Calculated properties

r²SCAN+rVV10 gives Sr2CaWO6 [P21/c] a maximum acousto-optical figure of merit n⁶p²/(ρv³) for longitudinal sound waves of 0.68 10⁻¹⁵ s³/kg, a max. Brillouin FOM (n⁷p²/ρv) of 45.8 10⁻⁹ m² s/kg, a pressure dependence of the mean index of refraction d⟨n⟩/dP of 1.97 10⁻³ per GPa and a max. stress optical coefficient (SOC) of 3.39 per TPa.
r²SCAN+rVV10 predicts that Aurivillius-phase SrBi2Nb2O9 [Cmc21] has a maximum acousto-optical figure of merit n⁶p²/(ρv³) for longitudinal sound waves of 14.95 10⁻¹⁵ s³/kg, a max. Brillouin FOM (n⁷p²/ρv) of 810 10⁻⁹ m² s/kg, a pressure dependence of the mean index of refraction d⟨n⟩/dP of 10.69 10⁻³ per GPa and a max. stress optical coefficient (SOC) of 14.72 per TPa.
r²SCAN+rVV10 predicts that orthorhombic KCu2NbSe4 [Ama2] has a maximum acousto-optical figure of merit n⁶p²/(ρv³) for longitudinal sound waves of 232.74 10⁻¹⁵ s³/kg, a max. Brillouin FOM (n⁷p²/ρv) of 2272.3 10⁻⁹ m² s/kg, a pressure dependence of the mean index of refraction d⟨n⟩/dP of 62.15 10⁻³ per GPa and a max. stress optical coefficient (SOC) of 42.4 per TPa.